Computed values

Compound & Symmetry & Functional & Result \\
\hline
silver manganese gold chloride Ag2MnAuCl8 & P-1 & r²SCAN+U & hole mass (at 5° from c) 1.1 m_e; hole mass (at 6° from [1−10]) 2.3 m_e; hole mass (at 10° from [110]) 12 m_e \\
MgCd2CuO4 & Cmmm & LDA & largest spin moment on one atom 0.000 μB \\